Calculated properties

Formula & Space group & Theory & Result \\
\hline
tetragonal SrCdSbH & P4/nmm & r2SCAN, quasi-harmonic to first order & direction-averaged linear expansion coefficient α$_L$(300 K) computed with the r2SCAN functional 18.8 ×10⁻⁶ K⁻¹; r2SCAN Grüneisen parameter γ at 300 K 1.33; (∂P/∂T)_V at 300 K (r2SCAN) 1.94 MPa/K \\
tetragonal KAgTe & P4/nmm & r2SCAN+rVV10, quasi-harmonic to first order & direction-averaged linear expansion coefficient α$_L$(300 K) computed with the r2SCAN functional 30.1 ×10⁻⁶ K⁻¹; mode-averaged Gruneisen parameter ⟨γ⟩ at T = 300 K (vdW-corrected r2SCAN) 1.84; (∂P/∂T)_V at 300 K (r2SCAN) 2.50 MPa/K \\
rhombohedral Mg$_2$Pd$_5$CdPb$_2$ & R3m & r2SCAN, quasi-harmonic to first order & direction-averaged linear expansion coefficient α$_L$(300 K) computed with the r2SCAN functional 20.5 ×10⁻⁶ K⁻¹; r2SCAN Grüneisen parameter γ at 300 K 2.83; (∂P/∂T)_V at 300 K (r2SCAN) 6.48 MPa/K \\
hexagonal Tm$_3$ScNi$_8$Sn$_4$ & P$\bar{6}$m2 & r2SCAN, quasi-harmonic to first order & direction-averaged linear expansion coefficient α$_L$(300 K) computed with the r2SCAN functional 11.7 ×10⁻⁶ K⁻¹; mean α$_L$ (r²SCAN, 300–1000 K) 12.1 ×10⁻⁶ K⁻¹; r2SCAN Grüneisen parameter γ at 300 K 1.71; (∂P/∂T)_V at 300 K (r2SCAN) 4.13 MPa/K \\
tetragonal BaCu$_2$SeS & I4mm & r2SCAN, quasi-harmonic to first order & direction-averaged linear expansion coefficient α$_L$(300 K) computed with the r2SCAN functional 24.9 ×10⁻⁶ K⁻¹; r2SCAN Grüneisen parameter γ at 300 K 2.47; (∂P/∂T)_V at 300 K (r2SCAN) 4.83 MPa/K \\
CaBe2P2 & P-3m1 & r2SCAN, quasi-harmonic to first order & direction-averaged linear expansion coefficient α$_L$(300 K) computed with the r2SCAN functional 10.5 ×10⁻⁶ K⁻¹; mean α$_L$ (r²SCAN, 300–1000 K) 12.2 ×10⁻⁶ K⁻¹; r2SCAN Grüneisen parameter γ at 300 K 1.25 \\
Zr3Nb2Ge3B & P63/mcm & r2SCAN, quasi-harmonic to first order & direction-averaged linear expansion coefficient α$_L$(300 K) computed with the r2SCAN functional 7.1 ×10⁻⁶ K⁻¹; mean α$_L$ (r²SCAN, 300–1000 K) 7.6 ×10⁻⁶ K⁻¹; r2SCAN Grüneisen parameter γ at 300 K 1.55; (∂P/∂T)_V at 300 K (r2SCAN) 3.44 MPa/K \\
cubic TiTaRe$_2$ & Fm$\bar{3}$m & r2SCAN, quasi-harmonic to first order & direction-averaged linear expansion coefficient α$_L$(300 K) computed with the r2SCAN functional 5.0 ×10⁻⁶ K⁻¹; mean α$_L$ (r²SCAN, 300–1000 K) 5.3 ×10⁻⁶ K⁻¹; r2SCAN Grüneisen parameter γ at 300 K 1.62 \\